| crystal | symmetry | case | method | result |
|---|---|---|---|---|
| Nb15MoO41 (20-1) surface | C2, #5 | outermost layer O (out of 4 O), subsurface Nb, a half-occupied layer of O, Nb, 2 O and NbO and, on the other side, outermost layer O, subsurface a half-occupied layer of O, Mo, Nb, 3 O (out of 4 O) and Nb | r2SCAN | average surface energy of the two slab faces 0.82 J m-2; mean direction-averaged surface stress (tensile positive) 2.8 N/m |
| MnFeIr4Ga2 | P4/mmm, #123 | - | r2SCAN | bare intraband plasma frequency ħω_p 3.83 eV; smallest principal Drude plasma energy ħω_p 3.76 eV; energy of the lowest-lying plasmon 20.41 eV; solar-weighted absorptance of an optically thick sample 49 %; visible light transmittance of a 10 nm film 19 %; hyperbolic bandwidth 0.00 eV |
| ZrNF (zirconium nitride fluoride) | R-3m, #166 | - | HSE06 | calculated bandgap 3.19 eV |
| In6Se7 | P21/m | - | r²SCAN+rVV10 | modulus of elasticity in shear 21.5 GPa; Young's modulus (Y) 55.2 GPa; negative ratio of transverse to axial strain 0.28; ρ_calc 6.16 g cm⁻³; incompressibility K 41.8 GPa; elastic anisotropy index Aᵁ 0.29 |
| NiRh4Ge2 | R-3m, #166 | - | r2SCAN | modulus of elasticity in shear 86.3 GPa; Young's modulus (Y) 227 GPa; negative ratio of transverse to axial strain 0.32; ρ_calc 10.3 g cm⁻³; incompressibility K 208 GPa; elastic anisotropy index Aᵁ 0.04 |
| CrF6 | R-3 | - | r²SCAN+rVV10 | calculated bandgap 1.88 eV |
| Sr2SnS4 (100) surface | Ama2, #40 | outermost layer a half-occupied layer of Sr, subsurface S, from the bulk band edges | r²SCAN+rVV10 | CBM depth below vacuum 2.23 eV |
| Cu2Ga2Se3Te | C2, #5 | +2.4% shear strain between [100] and [010] | LDA | elastic strain energy 1.731 meV atom⁻¹; σ_shear 1.032 GPa |
| LiCa3P2H | Pnma, #62 | - | r2SCAN | mh* (∥ b) 0.30 m0; a-axis hole mass mh,a 7.8 m0; hole eff. mass (c direction) 8.9 m0 |
| C6H3N5 | P2_1/c, #14 | - | r²SCAN+rVV10 | effective electron mass at 10° to the [101] direction 2.3 m0; effective electron mass at 3° to the [10−1] direction 7.0 m0; electron effective mass along [010] 32 m0 |
| Ti3Mn2Ga | P4/mmm | - | r2SCAN | plasma energy 3.21 eV; root-mean-square Fermi velocity 3.62 ×10⁵ m/s; ρ0λ product 18.8 ×10⁻¹⁶ Ω m²; minimum unscreened plasma frequency 1.82 eV; largest intraband plasma frequency 3.72 eV; product of resistivity and electron mean free path along the most favourable axis 14.2 ×10⁻¹⁶ Ω m² |
| KPrO2 | R-3m, #166 | - | r2SCAN | ab-plane effective electron mass 0.71 m0; electron effective mass along c 0.71 m0 |